Computed values

[r²SCAN] orthorhombic scandium iron silicide ScFe4Si2 in Pnnm: degree of spin polarisation of a current flowing in the best direction = 0.0 %, largest altermagnetic band splitting = 0.00 eV, mean altermagnetic spin-splitting energy ⟨ΔE⟩ = 0.000 eV, E(lowest non-altermagnetic order) − E(lowest altermagnetic order) = -44.5 meV per magnetic atom
[r²SCAN] orthorhombic Cu3MnS2Se2 in Cmm2: degree of spin polarisation of a current flowing in the best direction = 0.0 %, largest altermagnetic band splitting = 0.00 eV, mean altermagnetic spin-splitting energy ⟨ΔE⟩ = 0.000 eV
[r²SCAN] trigonal CrPS3 in P31m: degree of spin polarisation of a current flowing in the best direction = 0.0 %, largest altermagnetic band splitting = 0.00 eV, mean altermagnetic spin-splitting energy ⟨ΔE⟩ = 0.000 eV, E(lowest non-altermagnetic order) − E(lowest altermagnetic order) = -50.1 meV per magnetic atom
[r²SCAN] monoclinic FeNaO6Se2 in P2_1/c: degree of spin polarisation of a current flowing in the best direction = 0.0 %, largest altermagnetic band splitting = 0.00 eV, mean altermagnetic spin-splitting energy ⟨ΔE⟩ = 0.000 eV, E(lowest non-altermagnetic order) − E(lowest altermagnetic order) = -0.2 meV per magnetic atom
[r2SCAN+rVV10] tetragonal rubidium manganese tantalum sulfide Rb2MnTaS4 in P4_222: degree of spin polarisation of a current flowing in the best direction = 0.0 %, largest altermagnetic band splitting = 0.00 eV, mean altermagnetic spin-splitting energy ⟨ΔE⟩ = 0.000 eV, E(lowest non-altermagnetic order) − E(lowest altermagnetic order) = -0.3 meV per magnetic atom
[r²SCAN] VCoP in Pnma: degree of spin polarisation of a current flowing in the best direction = 0.0 %, largest altermagnetic band splitting = 0.00 eV, mean altermagnetic spin-splitting energy ⟨ΔE⟩ = 0.000 eV, E(lowest non-altermagnetic order) − E(lowest altermagnetic order) = -23.0 meV per magnetic atom
[r2SCAN+U] tetragonal ferrous chromite: degree of spin polarisation of a current flowing in the best direction = 0.0 %, largest altermagnetic band splitting = 0.00 eV, mean altermagnetic spin-splitting energy ⟨ΔE⟩ = 0.000 eV, E(lowest non-altermagnetic order) − E(lowest altermagnetic order) = -6.6 meV per magnetic atom
[r²SCAN] Li2MnOSe in Pmma: degree of spin polarisation of a current flowing in the best direction = 0.0 %, largest altermagnetic band splitting = 0.00 eV, mean altermagnetic spin-splitting energy ⟨ΔE⟩ = 0.000 eV, E(lowest non-altermagnetic order) − E(lowest altermagnetic order) = -1.7 meV per magnetic atom
[r2SCAN+U] monoclinic AsFe2O5 in P2_1/c: degree of spin polarisation of a current flowing in the best direction = 0.0 %, largest altermagnetic band splitting = 0.00 eV, mean altermagnetic spin-splitting energy ⟨ΔE⟩ = 0.000 eV, E(lowest non-altermagnetic order) − E(lowest altermagnetic order) = -4.8 meV per magnetic atom
[r2SCAN+U+rVV10] gamma-MnO(OH) in P21/c: degree of spin polarisation of a current flowing in the best direction = 0.0 %, largest altermagnetic band splitting = 0.00 eV, mean altermagnetic spin-splitting energy ⟨ΔE⟩ = 0.000 eV, E(lowest non-altermagnetic order) − E(lowest altermagnetic order) = -44.0 meV per magnetic atom
[r²SCAN] LiLaRhO4 in I4/mcm: degree of spin polarisation of a current flowing in the best direction = 0.0 %, largest altermagnetic band splitting = 0.00 eV, mean altermagnetic spin-splitting energy ⟨ΔE⟩ = 0.000 eV, E(lowest non-altermagnetic order) − E(lowest altermagnetic order) = -48.0 meV per magnetic atom
[r2SCAN+U+rVV10] CaFe2O4 in Fd-3m: degree of spin polarisation of a current flowing in the best direction = 0.0 %, largest altermagnetic band splitting = 0.00 eV, mean altermagnetic spin-splitting energy ⟨ΔE⟩ = 0.000 eV, E(lowest non-altermagnetic order) − E(lowest altermagnetic order) = -6.3 meV per magnetic atom
[r²SCAN] 2H-barium manganese trioxide in P6_3/mmc: degree of spin polarisation of a current flowing in the best direction = 0.0 %, largest altermagnetic band splitting = 0.00 eV, mean altermagnetic spin-splitting energy ⟨ΔE⟩ = 0.000 eV, E(lowest non-altermagnetic order) − E(lowest altermagnetic order) = -1.6 meV per magnetic atom
[r2SCAN+U+rVV10] monoclinic thallium chromium chloride TlCrCl3 in C2/c: degree of spin polarisation of a current flowing in the best direction = 0.0 %, largest altermagnetic band splitting = 0.00 eV, mean altermagnetic spin-splitting energy ⟨ΔE⟩ = 0.000 eV, E(lowest non-altermagnetic order) − E(lowest altermagnetic order) = -0.2 meV per magnetic atom
[r2SCAN+U] cryolite-type sodium hexafluoronickelate(III): degree of spin polarisation of a current flowing in the best direction = 0.0 %, largest altermagnetic band splitting = 0.00 eV, mean altermagnetic spin-splitting energy ⟨ΔE⟩ = 0.000 eV, E(lowest non-altermagnetic order) − E(lowest altermagnetic order) = -0.1 meV per magnetic atom
[r2SCAN+rVV10] tetragonal rubidium manganese technetium nitride RbMn2TcN4 in I-42m: degree of spin polarisation of a current flowing in the best direction = 0.0 %, largest altermagnetic band splitting = 0.00 eV, mean altermagnetic spin-splitting energy ⟨ΔE⟩ = 0.000 eV, E(lowest non-altermagnetic order) − E(lowest altermagnetic order) = -4.2 meV per magnetic atom
[r2SCAN+rVV10] orthorhombic BrClCs2F4Os in Fmm2: degree of spin polarisation of a current flowing in the best direction = 0.0 %, largest altermagnetic band splitting = 0.00 eV, mean altermagnetic spin-splitting energy ⟨ΔE⟩ = 0.000 eV
[r²SCAN] trigonal Ag3Fe(CN)6 (silver hexacyanoferrate(III)) in P-31m: degree of spin polarisation of a current flowing in the best direction = 0.0 %, largest altermagnetic band splitting = 0.00 eV, mean altermagnetic spin-splitting energy ⟨ΔE⟩ = 0.000 eV
[r2SCAN+U] K3CoF6 in P21/c: degree of spin polarisation of a current flowing in the best direction = 0.0 %, largest altermagnetic band splitting = 0.00 eV, mean altermagnetic spin-splitting energy ⟨ΔE⟩ = 0.000 eV, E(lowest non-altermagnetic order) − E(lowest altermagnetic order) = -0.2 meV per magnetic atom
[r2SCAN+U] monoclinic FMnO3Ta in P2_1: degree of spin polarisation of a current flowing in the best direction = 0.0 %, largest altermagnetic band splitting = 0.00 eV, mean altermagnetic spin-splitting energy ⟨ΔE⟩ = 0.000 eV, E(lowest non-altermagnetic order) − E(lowest altermagnetic order) = -1.1 meV per magnetic atom
[r2SCAN+rVV10] monoclinic FeTaO4 (iron orthotantalate) in P2_1/c: degree of spin polarisation of a current flowing in the best direction = 0.0 %, largest altermagnetic band splitting = 0.00 eV, mean altermagnetic spin-splitting energy ⟨ΔE⟩ = 0.000 eV, E(lowest non-altermagnetic order) − E(lowest altermagnetic order) = -11.0 meV per magnetic atom
[r²SCAN] monoclinic niobium manganese hydride NbMn2H7 in Cc: degree of spin polarisation of a current flowing in the best direction = 0.0 %, largest altermagnetic band splitting = 0.00 eV, mean altermagnetic spin-splitting energy ⟨ΔE⟩ = 0.000 eV, E(lowest non-altermagnetic order) − E(lowest altermagnetic order) = -32.9 meV per magnetic atom
[r2SCAN+U] monoclinic Mo2O5 (dimolybdenum pentoxide) in C2/c: degree of spin polarisation of a current flowing in the best direction = 0.0 %, largest altermagnetic band splitting = 0.00 eV, mean altermagnetic spin-splitting energy ⟨ΔE⟩ = 0.000 eV, E(lowest non-altermagnetic order) − E(lowest altermagnetic order) = -99.2 meV per magnetic atom